1. SbB3N3Br3 (space group Pmn21): r2SCAN+rVV10 total magnetic moment 0.00 μB per formula unit
2. AgCrSnS4 (space group P2/m): DFT-PBE (remark: another spin order may be lower) net magnetic moment 2.97 μB/formula unit
3. tetragonal LiInO2: r2SCAN+rVV10 net moment per formula unit 0.00 μB
4. PtNi2Cu intermetallic (space group P3m1): rSCAN (remark: another spin order may be lower) net moment 1.47 μB/formula unit
5. K2Ca9Ni6Ru18P24 (space group P4mm): DFT-r2SCAN net magnetic moment 0.00 μB per formula unit
6. rock-salt EuO: r2SCAN+rVV10 magnetic moment 6.97 μB per formula unit
7. CoNi2Cu2 intermetallic (space group I4mm): DFT-PBEsol (remark: another spin order may be lower) net magnetic moment 2.53 μB per formula unit
8. barium yttrium oxide Ba3Y2O6 (space group I4/mmm): DFT-r2SCAN total spin moment 0.00 μB per formula unit
9. T′-Pr2CuO4 (space group I4/mmm): LAK (remark: other calculations of this phase find no net moment) magnetic moment 3.52 μB/formula unit
10. strontium ruthenium silicide Sr2RuSi (space group P4/nmm): r2SCAN+rVV10 net magnetic moment 0.00 μB/formula unit
11. hafnium titanium niobium boride HfTiNbB6 (space group P-6m2): DFT-r2SCAN net magnetic moment 0.00 μB per formula unit
12. zinc zirconium oxide ZnZrO3 (space group R3c): DFT-r2SCAN magnetic moment 0.00 μB per formula unit
13. Y3Ga8 intermetallic (space group Immm): DFT-r2SCAN total spin moment per formula unit 0.00 μB
14. In4SbP3 (space group I-42m): DFT-r2SCAN magnetic moment 0.00 μB per formula unit
15. lutetium cobalt manganese silicide LuCoMnSi2 (space group I-4m2): LAK total spin moment 3.46 μB per formula unit
16. MnSn15Te16 (space group Im-3m): r2SCAN+rVV10 magnetic moment 0.00 μB per formula unit
17. Sc6ZnGa intermetallic (space group Fm-3m): DFT-r2SCAN net moment per formula unit 2.91 μB
18. strontium gold manganese germanide Sr2AuMnGe2 (space group Pnma): DFT-PBE total spin moment 0.00 μB/formula unit
19. chromium gallium germanide Cr2GaGe (space group P4/nmm): DFT-r2SCAN (remark: the magnetic order is undecided) total spin moment 3.17 μB/formula unit
20. BaMgI4 (space group Pnma): r2SCAN+rVV10 magnetic moment 0.00 μB/formula unit
21. Hf(CN2)2 (space group Pbcn): r2SCANh total magnetic moment per formula unit 0.00 μB
22. yttrium nickel silicide YNiSi (space group Pnma): DFT-r2SCAN total spin moment per formula unit 0.00 μB
23. Ag2ZrGa (space group Pmma): DFT-r2SCAN net moment 0.00 μB/formula unit
24. BaCdTl intermetallic (space group P63/mmc): DFT-r2SCAN total magnetic moment per formula unit 0.00 μB
25. potassium protactinium phosphide KPa3P4 (space group R-3m): DFT-r2SCAN total magnetic moment per formula unit 0.00 μB
26. K3AuSe2 (space group R-3c): r2SCAN+rVV10 net magnetic moment 0.00 μB/formula unit
27. CoPtO3 (space group Cmmm): DFT-PBEsol total magnetic moment 1.78 μB/formula unit
28. Mn2GeTe4 (space group I-42m): DFT-r2SCAN (remark: doubtful: it relaxed to a cell whose proportions differ from the given one's by over 8%) total magnetic moment 0.00 μB/formula unit
29. niobium palladium sulfide Nb2PdS4 (space group R-3m): r2SCAN+rVV10 total spin moment per formula unit 0.00 μB
30. iridium osmium oxide IrOsO4 (space group I41md): DFT-PBEsol magnetic moment per formula unit 0.00 μB
31. Pt2CoGa intermetallic (space group I4/mmm): DFT-r2SCAN total magnetic moment per formula unit 2.19 μB
32. As16S17 (space group P2): HSE06+D3 net moment per formula unit 0.00 μB